* hexagonal LaAuAl [P-6m2]: optB88-vdW cell volume V (Z = 1) 73.57 Å³
* Hg3Cd8SnS12 [P1]: HSEsol unit cell volume 604.8 Å³, number of atoms in the cell 24
* orthorhombic Ba3ZrNbSnO9 [Amm2]: MACE-MPA-0 (machine-learned potential) unit cell volume 448.1 Å³, number of atoms in the cell 30
* tetragonal Sr2Cu3ZnSb4 [P-4m2]: DFT (r2SCAN) unit cell volume (Z = 1) 230.5 Å³
* trigonal ordered MoS0.5Se1.5 [P-3m1]: PBE+D3(BJ) conventional cell volume 229.2 Å³, number of atoms in the cell 12
* YBiO3 [R-3]: DFT (r2SCAN) unit cell volume (hexagonal axes) 463.8 Å³, number of atoms in the cell 30
* 2H-tin(IV) sulfide: revPBE+D3(BJ) cell volume V 64.50 Å³, number of formula units Z 1
* orthorhombic molybdenum diiodide [Cmce]: PET-MAD (a learned potential that was trained on r2SCAN), at its own relaxed structure and not DFT's unit cell volume (72 atoms) 2688 Å³
* Sr2In2AlPb [P3m1]: DFT (LDA) cell volume V (Z = 1) 167.9 Å³, volume per atom 27.99 Å³
* trigonal Al2CS [P3m1]: DFT (PBE) unit cell volume (4 atoms) 63.17 Å³
* C12H17NO3S [P-1]: r2SCAN+rVV10 unit cell volume (Z = 2) 601.8 Å³
* cubic NaLiAgAs [F-43m]: DFT (PBEsol) volume of the conventional unit cell (Z = 4) 274.7 Å³, volume per atom 17.17 Å³
* MgAl2O4 [P4122]: DFT (r2SCAN) volume of the conventional unit cell (Z = 4) 259.6 Å³
* Ag3Au3GaSb [R3m]: DFT (PBEsol) unit-cell volume (hexagonal axes) 435.2 Å³, number of formula units Z 3
* orthorhombic InGa3AlN5 [Imm2]: r2SCAN+D4 unit cell volume 236.5 Å³, number of formula units Z 2
* A15 V3Pd: DFT (r2SCAN) volume of the unit cell 109.3 Å³, number of formula units Z 2, volume per atom 13.66 Å³
* orthorhombic Pt2PdSi [Fmmm]: DFT (PBEsol) volume of the unit cell 456.6 Å³, number of formula units Z 8, volume per atom 14.27 Å³
* MoPt [Pmma]: r2SCAN0 unit-cell volume 59.16 Å³, number of formula units Z 2, volume per atom 14.79 Å³
* rhombohedral YVN2 [R-3m]: hybrid DFT (HSE06) unit cell volume (hexagonal axes) 131.7 Å³, number of formula units Z 3
* hexagonal LaRu2 [P63/mmc]: DFT (PBEsol) unit cell volume 219.1 Å³, number of atoms in the cell 12
* GaZrO4 [I4/mcm]: DFT (r2SCAN) cell volume (24 atoms) 257.5 Å³
* Li2GeIrO6 [Pnn2]: hybrid DFT (HSE06) cell volume V (Z = 2) 196.0 Å³
* orthorhombic MnGaB [Cmmm]: DFT (r2SCAN) conventional cell volume 140.0 Å³, number of formula units Z 4, volume per atom 11.67 Å³
* K3Na2AuO2Te [P-4m2]: hybrid DFT (HSE06) unit cell volume 243.0 Å³, number of atoms in the cell 9
* monoclinic ZnAsF5 [C2/c]: DFT (r2SCAN) cell volume V 371.8 Å³, number of atoms in the cell 28, volume per atom 13.28 Å³
* tetragonal ErYO2Br2 [P4mm]: r2SCAN+rVV10 cell volume V 119.2 Å³, number of formula units Z 1, volume per atom 19.86 Å³
* LiAgAl2S4 [Pc]: DFT (PBE) volume of the conventional unit cell (16 atoms) 335.7 Å³
* orthorhombic SmMoO3 [Pnma]: r2SCAN+U unit cell volume 256.4 Å³, number of formula units Z 4
* orthorhombic NiSi3P4 [Pmn21]: DFT (r2SCAN) cell volume V 277.1 Å³, number of formula units Z 2
* kesterite CZGS: HSE06+D3 volume of the unit cell (16 atoms) 290.2 Å³, volume per atom 18.14 Å³
* Rh4NiAu [P4/mmm]: HISS conventional cell volume 81.63 Å³, number of formula units Z 1
* orthorhombic SnSiO4 [P21212]: DFT (PBEsol) unit cell volume 116.9 Å³, number of formula units Z 2, volume per atom 9.741 Å³